* InScY4Sb6 (space group Cm): PBEsol volume of the conventional unit cell (24 atoms) 825.4 Å³
* tetragonal B1 C1 Hf1 Ni1 (space group P4/nmm): r2SCAN volume of the conventional unit cell 83.28 Å³, number of atoms in the cell 8
* trigonal Ba2 Nb4 O15 Pb2 Sr1 (space group P3m1): PBEsol volume of the conventional unit cell (Z = 1) 328.1 Å³
* hexagonal intermetallic TiPdIn (space group P6₃/mmc): optB88-vdW volume of the conventional unit cell 104.9 Å³, number of formula units Z 2
* monoclinic NbV₂N (niobium vanadium nitride) (space group C2/m): r2SCAN+SOC volume of the conventional unit cell (8 atoms) 99.27 Å³
* tetragonal Ge1 Mo2 Si3 (space group P4mm): HSE06 volume of the conventional unit cell 81.78 Å³, number of formula units Z 1
* Ag2HgSnTe4 (space group I-4): r2SCAN volume of the conventional unit cell (Z = 2) 544.5 Å³, volume per atom 34.03 Å³
* Al4TiGeO10 (space group Amm2): r2SCAN+D3(BJ)-ATM volume of the conventional unit cell 318.2 Å³, number of formula units Z 2
* orthorhombic Cu₂AlB₂ (copper aluminum boride) (space group Cmmm): r2SCAN volume of the conventional unit cell (10 atoms) 105.0 Å³
* orthorhombic intermetallic LaAuAl (space group Pnma): r2SCAN volume of the conventional unit cell (12 atoms) 277.9 Å³
* cubic intermetallic HfNi₄Au (space group F4̄3m): PET-OMat-S (machine-learned potential) volume of the conventional unit cell 314.3 Å³, number of formula units Z 4
* RbCuF5 (space group P4/mmm): r2SCAN volume of the conventional unit cell 114.9 Å³, number of atoms in the cell 7